r2SCAN+rVV10 run on C7H9CuMo3N5O10 (P21/m, #11) finished: effective electron mass in the b direction = 8.2 mₑ, me* along a = 8.5 mₑ
r2SCAN+U run on Mn2TeO6 (Pbcm, #57) finished: electron effective mass along c = 0.62 mₑ, me* along a = 4.0 mₑ, effective electron mass in the b direction = 6.4 mₑ
r2SCAN+U+rVV10 run on TlMgVBr6 (thallium magnesium vanadium bromide) (C2, #5) finished: effective mass of electrons in the [101] direction = 1.6 mₑ, electron m* at 4° relative to [10−1] = 4.6 mₑ, effective electron mass in the b direction = 7.6 mₑ
r2SCAN+rVV10 run on Rb3Li2PuBr9 (P-3m1) finished: electron effective mass along c = 16 mₑ
r2SCAN run on CsSr2IO6 (R3) finished: ab-plane effective electron mass = 0.68 mₑ, electron effective mass along c = 0.67 mₑ
r2SCAN+U run on La2ZnVO6 (lanthanum zinc vanadium oxide) (P21/c, #14) finished: effective electron mass at 17° to the c direction = 9.2 mₑ, effective electron mass in the b direction = 14 mₑ, me* at 17° from the (100) plane normal = 16 mₑ
r2SCAN+rVV10 run on trigonal GST124 finished: ab-plane effective electron mass = 0.11 mₑ, electron effective mass along c = 0.42 mₑ
r2SCAN+rVV10 run on BaLuAgSe3 (Cmcm) finished: me* along a = 0.35 mₑ, effective electron mass in the b direction = 0.96 mₑ, electron effective mass along c = 1.0 mₑ
r2SCAN run on Mg2Si2AsP3 (C2, #5) finished: effective electron mass in the b direction = 0.35 mₑ, effective electron mass at 3° to the c direction = 0.35 mₑ, me* at 3° from the (100) plane normal = 0.39 mₑ
r2SCAN+rVV10 run on In2BrCl (Amm2, #38) finished: me* along a = 0.16 mₑ, effective electron mass in the b direction = 0.33 mₑ, electron effective mass along c = 0.39 mₑ
r2SCAN run on ScRuH3 (Cmc21) finished: me* along a = 0.23 mₑ, electron effective mass along c = 4.6 mₑ, effective electron mass in the b direction = 14 mₑ
r2SCAN+rVV10 run on CsTlAgBr6 (cesium thallium silver bromide) (C2, #5) finished: effective electron mass in the b direction = 8.9 mₑ, electron effective mass perpendicular to the bc plane = 21 mₑ, electron effective mass along c = 27 mₑ
r2SCAN+rVV10 run on Ba4N2ICl (R-3m, #166) finished: ab-plane effective electron mass = 0.53 mₑ, electron effective mass along c = 0.75 mₑ
r2SCAN run on PaPdGeH (P3m1, #156) finished: ab-plane effective electron mass = 6.0 mₑ, electron effective mass along c = 4.2 mₑ
r2SCAN+rVV10 run on Cs2UAs2S6 (C2/m, #12) finished: effective electron mass in the b direction = 31 mₑ, effective electron mass at 2° to the c direction = 41 mₑ
r2SCAN+rVV10 run on KScCl4 (potassium scandium chloride) (Pbcn, #60) finished: electron effective mass along c = 17 mₑ, me* along a = 26 mₑ, effective electron mass in the b direction = 46 mₑ
r2SCAN run on K3HSe2O8 (C2/c) finished: effective electron mass in the b direction = 0.58 mₑ, effective electron mass at 8° to the c direction = 0.60 mₑ, me* at 8° from the (100) plane normal = 0.68 mₑ
r2SCAN+rVV10 run on C14H20N2O (P-1, #2) finished: effective electron mass at 14° to the a direction = 1.9 mₑ, electron effective mass at 4° from the b axis = 6.7 mₑ, conduction-band effective mass at 2° from the normal to the (001) plane = 15 mₑ
r2SCAN run on MgP4 (magnesium tetraphosphide) (P21/c, #14) finished: me* at 27° from the (100) plane normal = 0.28 mₑ, effective electron mass at 27° to the c direction = 0.70 mₑ, effective electron mass in the b direction = 0.92 mₑ
r2SCAN run on Bi2O2S (P-3m1) finished: ab-plane effective electron mass = 0.29 mₑ, electron effective mass along c = 0.37 mₑ
r2SCAN+rVV10 run on Tl2Mg3Br8 (thallium magnesium bromide) (C2/m, #12) finished: me* at 12° from the (100) plane normal = 0.74 mₑ, effective electron mass at 12° to the c direction = 1.6 mₑ, effective electron mass in the b direction = 4.3 mₑ
r2SCAN+U run on Cd2Fe3O8 (cadmium iron oxide) (C2, #5) finished: effective electron mass at 15° to the a direction = 1.3 mₑ, conduction-band effective mass at 15° from the normal to the (001) plane = 2.2 mₑ, effective electron mass in the b direction = 9.7 mₑ
r2SCAN run on Ca2Ta2O7 (calcium pyrotantalate) (Cmc21, #36) finished: me* along a = 0.40 mₑ, electron effective mass along c = 1.2 mₑ, effective electron mass in the b direction = 2.4 mₑ
r2SCAN run on CuCdPu2O8 (Cmmm) finished: me* along a = 1.7 mₑ, effective electron mass in the b direction = 2.1 mₑ, electron effective mass along c = 4.3 mₑ